Computed values

[r2SCAN] La4O (P-43m), treated as non-magnetic: formation energy = -1.12 eV per atom